DFT results

We ran r²SCAN on monoclinic Ni2 Pd11 Sb2 (C2/m) (remark: the magnetic order is undecided) and found that its total spin moment per formula unit is 2.70 μB.
When trigonal I6 Mn1 Zn2 (P-31m) is calculated with HLE17 (remark: another spin order may be lower), the total spin moment per formula unit is 4.99 μB.
When NaCrO(AsO4) (C2/c) is calculated with r2SCANh (remark: the magnetic order is undecided), the total spin moment per formula unit is 2.0 μB.
When tetragonal Al2 Ba3 La2 O10 (I4/mmm) is calculated with r²SCAN, the total spin moment per formula unit is 0.00 μB.
We ran r²SCAN on hexagonal Ga4 Hf3 Ti2 (P6<sub>3</sub>/mcm) and found that its total spin moment per formula unit is 2.69 μB.
We ran HSE06 on triclinic Fe6 Ni4 Pd1 Pt3 (P1) (remark: doubtful: the cells may be in different spin or electronic states, so their differences needn't come from the stated change; another spin order may be lower) and found that its total spin moment per formula unit is 23.81 μB.
When monoclinic K2 N4 Np1 Pa1 (P2/m) is calculated with r²SCAN, the total spin moment per formula unit is 2.0 μB.
We ran r2SCAN+rVV10 on cubic Bi1 K1 Na2 (Fm-3m) and found that its total spin moment per formula unit is 0.00 μB.
When tetragonal Ir1 P1 Th1 (I4<sub>1</sub>md) is calculated with r²SCAN, the total spin moment per formula unit is 0.00 μB.
We ran PBEsol on triclinic Hg3 O2 (P-1) and found that its total spin moment per formula unit is 0.00 μB.
We ran PBE on hexagonal Mo1 Te4 V1 (P-6m2) and found that its total spin moment per formula unit is 0.90 μB.
When orthorhombic F3 Li1 Pb1 (Pnma) is calculated with r2SCAN+rVV10, the total spin moment per formula unit is 0.00 μB.
When rhombohedral Co7 Fe2 Sc3 (R-3m) is calculated with r²SCAN, the total spin moment per formula unit is 14.11 μB.
We ran r²SCAN on monoclinic B8 Co1 Fe3 (Pm) and found that its total spin moment per formula unit is 0.99 μB.
We ran r²SCAN on tetragonal Ga5 Pa1 Pd1 (P4/mmm) and found that its total spin moment per formula unit is 0.00 μB.
We ran r2SCAN+rVV10 on Pb8Tb18I18Cl (P-3m1) (remark: 4f moments left out) and found that its total spin moment per formula unit is 0.00 μB.
When ReO3-type tungsten trioxide is calculated with r²SCAN, the total spin moment per formula unit is 0.00 μB.
When monoclinic C<sub>2</sub>H<sub>4</sub>O<sub>2</sub>SeS (Pc) is calculated with r2SCAN+D4, the total spin moment per formula unit is 0.00 μB.
We ran PBEsol on cubic Cr1 Cs3 F6 (Fm-3m) (remark: another spin order may be lower) and found that its total spin moment per formula unit is 3.0 μB.
We ran r2SCAN+rVV10 on rhombohedral ZnB₂O₄ (R3̄) and found that its total spin moment per formula unit is 0.00 μB.
We ran r²SCAN on tetragonal Ca3 Pd4 Si4 (I4/mmm) and found that its total spin moment per formula unit is 0.00 μB.
We ran HSE06 on tetragonal O4 Ta1 Ti1 (I-4m2) and found that its total spin moment per formula unit is 0.92 μB.
When alpha-Ga<sub>4</sub>GeO<sub>8</sub> (C2/m) is calculated with r2SCANh, the total spin moment per formula unit is 0.00 μB.
When orthorhombic Ge8 Ni17 Sr5 (Amm2) is calculated with PBE, the total spin moment per formula unit is 0.00 μB.
We ran r²SCAN on monoclinic Au3 Co2 Mo3 (P2/m) and found that its total spin moment per formula unit is 0.00 μB.
We ran r²SCAN on monoclinic Ge2 Ir1 La8 (C2/m) and found that its total spin moment per formula unit is 0.00 μB.
When tetragonal As2 Ho1 I1 O4 (P4/mmm) is calculated with r²SCAN (remark: another spin order may be lower), the total spin moment per formula unit is 4.0 μB.
When cubic As3 Cd3 Rb1 (Pm-3n) is calculated with r2SCAN+rVV10, the total spin moment per formula unit is 0.00 μB.
We ran rev-vdW-DF2 on orthorhombic O9 V4 (Pnma) and found that its total spin moment per formula unit is 1.94 μB.
When hexagonal Mo1 Re1 Te4 (P-6m2) is calculated with r²SCAN (remark: another spin order may be lower), the total spin moment per formula unit is 0.99 μB.
When Sr2Ti3O8 (Cmm2) is calculated with r²SCAN, the total spin moment per formula unit is 0.00 μB.
We ran r2SCAN+rVV10 on rhombohedral Ge1 Sb1 Te3 (R-3) and found that its total spin moment per formula unit is 0.00 μB.